{"compound": "ZrCa₂Na₃O₆", "space_group": "C2/m", "method": "r2SCAN", "unit cell volume [Å³]": 317.8, "number of formula units Z": 2}
{"compound": "Y₄Si₂O₇S₃", "space_group": "I4₁/amd", "method": "r2SCAN", "unit-cell volume (Z = 8) [Å³]": 1859}
{"compound": "Al₂Ru", "space_group": "Fm3̄m", "method": "PBEsol", "unit-cell volume (Z = 4) [Å³]": 196.3, "volume per atom [Å³]": 16.36}
{"compound": "Mg4YSe5", "space_group": "I4/mmm", "method": "PBEsol", "unit cell volume [Å³]": 423.9, "number of atoms in the cell": 20}